First-principles data

## Ta2Co3Ru [R-3m, No. 166]
vdW-DF-C09 results
remark: doubtful: it includes the strain energy of another functional's geometry
alloy formation enthalpy from the Fd-3m parent compounds TaCo2 and TaRu2: -1.080 meV/atom